Task: estimate the r2SCAN+rVV10 result for AgAsP₂Se₆ (space group R3̄, no. 148).
Answer: bulk/shear modulus ratio 2.61, longitudinal elastic wave velocity (vl) 2.84 km s⁻¹, speed of sound (transverse waves) 1.43 km s⁻¹, Debye velocity 1.61 km s⁻¹, Debye temperature 165 K and amorphous limit of the lattice thermal conductivity 0.38 W/mK

Task: estimate the r²SCAN result for Ca₂ZnP₂ (space group P2₁/c, no. 14).
Answer: bulk/shear modulus ratio 1.85, longitudinal elastic wave velocity (vl) 5.71 km s⁻¹, speed of sound (transverse waves) 3.20 km s⁻¹, Debye velocity 3.56 km s⁻¹, Debye temperature 379 K and amorphous limit of the lattice thermal conductivity 0.86 W/mK

Q: What does r²SCAN give for TiV₅Ir₂ (space group P4̄m2, no. 115) (remark: metallic, and in good metals electrons carry most of the heat)?
A: The bulk/shear modulus ratio is 2.00, the longitudinal elastic wave velocity (vl) is 6.24 km s⁻¹, the speed of sound (transverse waves) is 3.42 km s⁻¹, the Debye velocity is 3.81 km s⁻¹, the Debye temperature is 473 K and the amorphous limit of the lattice thermal conductivity is 1.3 W/mK.

Q: What does r2SCAN+rVV10 give for C₈H₁₂HgN₂S₂ (space group C2/c, no. 15)?
A: The bulk/shear modulus ratio is 2.57, the longitudinal elastic wave velocity (vl) is 3.08 km s⁻¹, the speed of sound (transverse waves) is 1.56 km s⁻¹, the Debye velocity is 1.75 km s⁻¹, the Debye temperature is 240 K and the amorphous limit of the lattice thermal conductivity is 0.73 W/mK.